First-principles data

Calculations on SnK₂Br₆ [P4/mnc] with r2SCAN+rVV10 shifted to the HSE06 gap yield a calculated energy difference ΔE (absorption onset minus band gap) of 0.24 eV, a photon energy at which the direct absorption coefficient reaches 10 μm⁻¹ of 3.41 eV, an optical absorption coefficient for vertical transitions at a wavelength of 589 nm of 0.00 per μm and an ideal PCE at 0.5 μm absorber thickness (direct transitions only) of 5.7 %.

With r2SCAN+rVV10 shifted to the HSE06 gap, we obtain for UIBr₆ [C2/m] a calculated energy difference ΔE (absorption onset minus band gap) of 0.27 eV, a photon energy at which the direct absorption coefficient reaches 10 μm⁻¹ of 3.09 eV, an optical absorption coefficient for vertical transitions at a wavelength of 589 nm of 0.00 per μm and an ideal PCE at 0.5 μm absorber thickness (direct transitions only) of 12.0 %.

Calculations on Tl2BeSnSe4 [I-4] with r2SCAN+rVV10 shifted to the HSE06 gap yield a calculated energy difference ΔE (absorption onset minus band gap) of 0.52 eV, a photon energy at which the direct absorption coefficient reaches 10 μm⁻¹ of 2.58 eV, an optical absorption coefficient for vertical transitions at a wavelength of 589 nm of 0.00 per μm and an ideal PCE at 0.5 μm absorber thickness (direct transitions only) of 9.7 %.

With r2SCAN+U shifted to the HSE06 gap, we obtain for MgMn4O8 [Imm2] a calculated energy difference ΔE (absorption onset minus band gap) of 0.38 eV, a photon energy at which the direct absorption coefficient reaches 10 μm⁻¹ of 2.92 eV, an optical absorption coefficient for vertical transitions at a wavelength of 589 nm of 0.00 per μm and an ideal PCE at 0.5 μm absorber thickness (direct transitions only) of 10.3 %.

Calculations on ZnBeGe₂As₄ [I4̄2m] with r2SCAN shifted to the HSE06 gap yield a calculated energy difference ΔE (absorption onset minus band gap) of 0.34 eV, a photon energy at which the direct absorption coefficient reaches 10 μm⁻¹ of 1.91 eV, an optical absorption coefficient for vertical transitions at a wavelength of 589 nm of 15 per μm and an ideal PCE at 0.5 μm absorber thickness (direct transitions only) of 10.2 %.

Calculations on TaCr₃Cu₂S₈ [Pmna] with r2SCAN shifted to the HSE06 gap yield a calculated energy difference ΔE (absorption onset minus band gap) of 0.09 eV, a photon energy at which the direct absorption coefficient reaches 10 μm⁻¹ of 1.61 eV, an optical absorption coefficient for vertical transitions at a wavelength of 589 nm of 28 per μm and an ideal PCE at 0.5 μm absorber thickness (direct transitions only) of 22.6 %.

Calculations on Ho₃Li₄SbSe₈ [R3̄m] with r2SCAN shifted to the HSE06 gap (remark: 4f levels left out) yield a calculated energy difference ΔE (absorption onset minus band gap) of 0.67 eV, a photon energy at which the direct absorption coefficient reaches 10 μm⁻¹ of 2.93 eV, an optical absorption coefficient for vertical transitions at a wavelength of 589 nm of 0.00 per μm and an ideal PCE at 0.5 μm absorber thickness (direct transitions only) of 5.3 %.

With r2SCAN+rVV10 shifted to the HSE06 gap, we obtain for Sn₂Sr₅P₆ [Pbam] a calculated energy difference ΔE (absorption onset minus band gap) of 0.28 eV, a photon energy at which the direct absorption coefficient reaches 10 μm⁻¹ of 2.35 eV, an optical absorption coefficient for vertical transitions at a wavelength of 589 nm of 7.1 per μm and an ideal PCE at 0.5 μm absorber thickness (direct transitions only) of 24.1 %.

Calculations on CuNdSrSe₃ [Cmcm] with r2SCAN+rVV10 shifted to the HSE06 gap (remark: 4f levels left out) yield a calculated energy difference ΔE (absorption onset minus band gap) of 0.61 eV, a photon energy at which the direct absorption coefficient reaches 10 μm⁻¹ of 3.34 eV, an optical absorption coefficient for vertical transitions at a wavelength of 589 nm of 0.13 per μm and an ideal PCE at 0.5 μm absorber thickness (direct transitions only) of 11.9 %.

With r2SCAN+U shifted to the HSE06 gap, we obtain for Fe2PdO5 [C2/c] a calculated energy difference ΔE (absorption onset minus band gap) of 0.19 eV, a photon energy at which the direct absorption coefficient reaches 10 μm⁻¹ of 2.83 eV, an optical absorption coefficient for vertical transitions at a wavelength of 589 nm of 1.0 per μm and an ideal PCE at 0.5 μm absorber thickness (direct transitions only) of 17.9 %.

With r2SCAN+rVV10 shifted to the HSE06 gap, we obtain for SnKAsS₅ [Pbam] a calculated energy difference ΔE (absorption onset minus band gap) of 0.06 eV, a photon energy at which the direct absorption coefficient reaches 10 μm⁻¹ of 2.97 eV, an optical absorption coefficient for vertical transitions at a wavelength of 589 nm of 0.00 per μm and an ideal PCE at 0.5 μm absorber thickness (direct transitions only) of 9.0 %.

With r2SCAN+U shifted to the HSE06 gap, we obtain for CrCuSbO₆ [P4₂nm] a calculated energy difference ΔE (absorption onset minus band gap) of 0.13 eV, a photon energy at which the direct absorption coefficient reaches 10 μm⁻¹ of 1.90 eV, an optical absorption coefficient for vertical transitions at a wavelength of 589 nm of 13 per μm and an ideal PCE at 0.5 μm absorber thickness (direct transitions only) of 26.8 %.

With r2SCAN+rVV10 shifted to the HSE06 gap, we obtain for EuHI [P4/nmm] a calculated energy difference ΔE (absorption onset minus band gap) of 0.05 eV, a photon energy at which the direct absorption coefficient reaches 10 μm⁻¹ of 2.83 eV, an optical absorption coefficient for vertical transitions at a wavelength of 589 nm of 0.00 per μm and an ideal PCE at 0.5 μm absorber thickness (direct transitions only) of 10.0 %.

With r2SCAN+rVV10 shifted to the HSE06 gap, we obtain for C₁₀H₁₂O₄ [P1̄] a calculated energy difference ΔE (absorption onset minus band gap) of 0.00 eV, a photon energy at which the direct absorption coefficient reaches 10 μm⁻¹ of 2.54 eV, an optical absorption coefficient for vertical transitions at a wavelength of 589 nm of 0.00 per μm and an ideal PCE at 0.5 μm absorber thickness (direct transitions only) of 12.6 %.

With r2SCAN+rVV10 shifted to the HSE06 gap, we obtain for BiTeI [P63mc] a calculated energy difference ΔE (absorption onset minus band gap) of 0.08 eV, a photon energy at which the direct absorption coefficient reaches 10 μm⁻¹ of 2.24 eV, an optical absorption coefficient for vertical transitions at a wavelength of 589 nm of 3.7 per μm and an ideal PCE at 0.5 μm absorber thickness (direct transitions only) of 25.4 %.

With r2SCAN shifted to the HSE06 gap+SOC, we obtain for Pb₂Mg₂Rb₃Cs [Pm] a calculated energy difference ΔE (absorption onset minus band gap) of 0.41 eV, a photon energy at which the direct absorption coefficient reaches 10 μm⁻¹ of 1.14 eV, an optical absorption coefficient for vertical transitions at a wavelength of 589 nm of 57 per μm and an ideal PCE at 0.5 μm absorber thickness (direct transitions only) of 0.1 %.

Calculations on CdGdCsTe₃ [Cmcm] with r2SCAN+rVV10 shifted to the HSE06 gap yield a calculated energy difference ΔE (absorption onset minus band gap) of 0.25 eV, a photon energy at which the direct absorption coefficient reaches 10 μm⁻¹ of 2.96 eV, an optical absorption coefficient for vertical transitions at a wavelength of 589 nm of 0.00 per μm and an ideal PCE at 0.5 μm absorber thickness (direct transitions only) of 11.7 %.

With r2SCAN+rVV10 shifted to the HSE06 gap, we obtain for HgGa2I2 [R-3m] a calculated energy difference ΔE (absorption onset minus band gap) of 1.20 eV, a photon energy at which the direct absorption coefficient reaches 10 μm⁻¹ of 1.85 eV, an optical absorption coefficient for vertical transitions at a wavelength of 589 nm of 30 per μm and an ideal PCE at 0.5 μm absorber thickness (direct transitions only) of 5.3 %.

Calculations on AgTbBaTe₃ [Cmcm] with r2SCAN+rVV10 shifted to the HSE06 gap (remark: 4f levels left out) yield a calculated energy difference ΔE (absorption onset minus band gap) of 0.42 eV, a photon energy at which the direct absorption coefficient reaches 10 μm⁻¹ of 2.92 eV, an optical absorption coefficient for vertical transitions at a wavelength of 589 nm of 1.6 per μm and an ideal PCE at 0.5 μm absorber thickness (direct transitions only) of 17.6 %.

With r2SCAN+rVV10 shifted to the HSE06 gap, we obtain for CaGe₃Se₄ [Pm] a calculated energy difference ΔE (absorption onset minus band gap) of 0.14 eV, a photon energy at which the direct absorption coefficient reaches 10 μm⁻¹ of 1.53 eV, an optical absorption coefficient for vertical transitions at a wavelength of 589 nm of 27 per μm and an ideal PCE at 0.5 μm absorber thickness (direct transitions only) of 27.3 %.

With r2SCAN shifted to the HSE06 gap, we obtain for RuTmF₇ [P2₁/m] (remark: 4f levels left out) a calculated energy difference ΔE (absorption onset minus band gap) of 1.51 eV, a photon energy at which the direct absorption coefficient reaches 10 μm⁻¹ of 4.12 eV, an optical absorption coefficient for vertical transitions at a wavelength of 589 nm of 0.00 per μm and an ideal PCE at 0.5 μm absorber thickness (direct transitions only) of 0.8 %.

With r2SCAN+rVV10 shifted to the HSE06 gap, we obtain for BiAcCs₂Se₄ [P2/m] a calculated energy difference ΔE (absorption onset minus band gap) of 0.41 eV, a photon energy at which the direct absorption coefficient reaches 10 μm⁻¹ of 2.93 eV, an optical absorption coefficient for vertical transitions at a wavelength of 589 nm of 0.00 per μm and an ideal PCE at 0.5 μm absorber thickness (direct transitions only) of 8.1 %.

Calculations on VO(S2O7)(SO4) [P-1] with r2SCAN+rVV10 shifted to the HSE06 gap yield a calculated energy difference ΔE (absorption onset minus band gap) of 0.01 eV, a photon energy at which the direct absorption coefficient reaches 10 μm⁻¹ of 0.86 eV, an optical absorption coefficient for vertical transitions at a wavelength of 589 nm of 0.33 per μm and an ideal PCE at 0.5 μm absorber thickness (direct transitions only) of 22.7 %.

With r2SCAN+rVV10 shifted to the HSE06 gap, we obtain for Na3HoEr2Te6 [C2/m] (remark: 4f levels left out) a calculated energy difference ΔE (absorption onset minus band gap) of 1.15 eV, a photon energy at which the direct absorption coefficient reaches 10 μm⁻¹ of 3.04 eV, an optical absorption coefficient for vertical transitions at a wavelength of 589 nm of 0.00 per μm and an ideal PCE at 0.5 μm absorber thickness (direct transitions only) of 2.9 %.

With r2SCAN+rVV10 shifted to the HSE06 gap, we obtain for MgCa₂SbAs [Cmc2₁] a calculated energy difference ΔE (absorption onset minus band gap) of 0.16 eV, a photon energy at which the direct absorption coefficient reaches 10 μm⁻¹ of 2.71 eV, an optical absorption coefficient for vertical transitions at a wavelength of 589 nm of 3.0 per μm and an ideal PCE at 0.5 μm absorber thickness (direct transitions only) of 22.8 %.

With r2SCAN shifted to the HSE06 gap, we obtain for CrAuSe₄ [P2/m] a calculated energy difference ΔE (absorption onset minus band gap) of 0.81 eV, a photon energy at which the direct absorption coefficient reaches 10 μm⁻¹ of 1.91 eV, an optical absorption coefficient for vertical transitions at a wavelength of 589 nm of 24 per μm and an ideal PCE at 0.5 μm absorber thickness (direct transitions only) of 9.3 %.

Calculations on BiGa2Te4 [I4/m] with r2SCAN+rVV10 shifted to the HSE06 gap yield a calculated energy difference ΔE (absorption onset minus band gap) of 0.44 eV, a photon energy at which the direct absorption coefficient reaches 10 μm⁻¹ of 1.47 eV, an optical absorption coefficient for vertical transitions at a wavelength of 589 nm of 9.1 per μm and an ideal PCE at 0.5 μm absorber thickness (direct transitions only) of 17.0 %.

With r2SCAN+rVV10 shifted to the HSE06 gap, we obtain for Zn₂CdPBr₃ [Pm] a calculated energy difference ΔE (absorption onset minus band gap) of 0.32 eV, a photon energy at which the direct absorption coefficient reaches 10 μm⁻¹ of 3.91 eV, an optical absorption coefficient for vertical transitions at a wavelength of 589 nm of 0.00 per μm and an ideal PCE at 0.5 μm absorber thickness (direct transitions only) of 6.2 %.

With r2SCAN+rVV10 shifted to the HSE06 gap, we obtain for AgBSe₂ [C2/c] a calculated energy difference ΔE (absorption onset minus band gap) of 0.41 eV, a photon energy at which the direct absorption coefficient reaches 10 μm⁻¹ of 2.82 eV, an optical absorption coefficient for vertical transitions at a wavelength of 589 nm of 0.00 per μm and an ideal PCE at 0.5 μm absorber thickness (direct transitions only) of 12.5 %.

Calculations on EuRb₂P₂O₇ [C2/c] with r2SCAN shifted to the HSE06 gap yield a calculated energy difference ΔE (absorption onset minus band gap) of 1.47 eV, a photon energy at which the direct absorption coefficient reaches 10 μm⁻¹ of 4.47 eV, an optical absorption coefficient for vertical transitions at a wavelength of 589 nm of 0.00 per μm and an ideal PCE at 0.5 μm absorber thickness (direct transitions only) of 1.5 %.

With r2SCAN shifted to the HSE06 gap+SOC, we obtain for Bi₂BeK₄ [R3̄m] a calculated energy difference ΔE (absorption onset minus band gap) of 0.84 eV, a photon energy at which the direct absorption coefficient reaches 10 μm⁻¹ of 1.86 eV, an optical absorption coefficient for vertical transitions at a wavelength of 589 nm of 12 per μm and an ideal PCE at 0.5 μm absorber thickness (direct transitions only) of 11.7 %.

With r2SCAN shifted to the HSE06 gap, we obtain for Sn₂Ni₂NbSc [R3m] a calculated energy difference ΔE (absorption onset minus band gap) of 0.71 eV, a photon energy at which the direct absorption coefficient reaches 10 μm⁻¹ of 1.46 eV, an optical absorption coefficient for vertical transitions at a wavelength of 589 nm of 39 per μm and an ideal PCE at 0.5 μm absorber thickness (direct transitions only) of 11.3 %.